Q: What does DFT (PBEsol) give for ordered IrGe₀.₅Si₀.₅ (space group Pmn2₁, No. 31)?
A: The conventional cell volume (8 atoms) is 117.8 Å³.

Q: What does DFT (PBEsol) give for In4N2PAs (space group Aem2)?
A: The cell volume V (Z = 4) is 649.1 Å³.

Q: What does r²SCAN+rVV10 give for NbWMoSe6 (space group P3m1)?
A: The cell volume is 189.5 Å³ and the number of atoms in the cell is 9.

Q: What does HSE06 hybrid DFT give for ordered In₀.₈Al₀.₂As (space group I4̄, No. 82)?
A: The unit cell volume is 544.2 Å³ and the number of atoms in the cell is 20.

Task: estimate the CAM-B3LYP result for Sr4SeTe3 (space group Cmmm).
Answer: cell volume V 582.6 Å³, number of formula units Z 2 and volume per atom 36.41 Å³

Q: What does HSE06 hybrid DFT give for In6AsN5 (space group P31m)?
A: The volume of the conventional unit cell is 205.3 Å³ and the number of formula units Z is 1.

Task: estimate the DFT (PBEsol) result for Hf₄SiP (space group P4/mcc, No. 124).
Answer: unit cell volume (12 atoms) 212.0 Å³

Task: estimate the r²SCAN+rVV10 result for tin monophosphide (SnP) (space group R3̄m, No. 166).
Answer: cell volume (hexagonal axes, 12 atoms) 323.2 Å³

Q: What does PBEsol+D3 give for zinc blende tin monocarbide?
A: The unit cell volume is 125.7 Å³ and the number of atoms in the cell is 8.

Task: estimate the r²SCAN+rVV10 result for the calcium lead sulfide CaPbS₂ (space group R3̄m, No. 166).
Answer: unit cell volume (hexagonal axes) 296.3 Å³ and number of formula units Z 3

Task: estimate the DFT (PBEsol) result for the scandium silver hafnium oxide ScAgHf₂O₆ (space group I4̄2m, No. 121).
Answer: cell volume (20 atoms) 243.0 Å³

Task: estimate the r²SCAN+U result for Cr3TeO8 (space group Immm).
Answer: unit-cell volume (24 atoms) 245.0 Å³

Q: What does MACE-MPA-0 (machine-learned potential) give for Sc2AlBN4 (space group Pm)?
A: The unit cell volume is 84.42 Å³, the number of atoms in the cell is 8 and the volume per atom is 10.55 Å³.

Task: estimate the r2SCAN meta-GGA result for the magnesium titanium oxide MgTi₂O₄ (space group Fd3̄m, No. 227).
Answer: volume of the conventional unit cell 612.1 Å³ and number of atoms in the cell 56

Q: What does SCAN give for TiNbCAs (space group P-6m2)?
A: The volume of the conventional unit cell (8 atoms) is 109.8 Å³.

Q: What does DFT (PBEsol) give for the Sr-Pd-Ag compound Sr₂Pd₂Ag (space group C2/c, No. 15)?
A: The volume of the unit cell is 470.7 Å³ and the number of atoms in the cell is 20.